Within DFT-r2SCAN, Cu3V2O8 [P-1] (remark: other calculations of this phase find no net moment) is found to have a total magnetic moment of 3.00 μB per formula unit.
B2 MnZn [Pm-3m] was studied in DFT-r2SCAN (remark: other calculations of this phase find no net moment), where its magnetic moment per formula unit equals 3.83 μB.
Within r²SCAN+rVV10, Li3W2N5 [Cmc21] is found to have a magnetic moment of 0.00 μB per formula unit.
Within optPBE-vdW, EuPd [Cmcm] (remark: other calculations of this phase find no net moment) is found to have a total magnetic moment of 6.93 μB per formula unit.
the zirconium carbide Zr₂C [P4₂/mnm] was studied in DFT-PBEsol, where its net magnetic moment equals 0.00 μB/formula unit.
Eu₄HfAl₁₅ intermetallic [R3̄m] was studied in PBE+U, where its total magnetic moment equals 0.00 μB/formula unit.
the cobalt germanide Co₃Ge [I4/mmm] was studied in DFT-PBEsol (remark: another spin order may be lower), where its magnetic moment equals 2.82 μB/formula unit.
Within vdW-DF-cx, D88 Ti₅Si₃ is found to have a net moment of 0.00 μB per formula unit.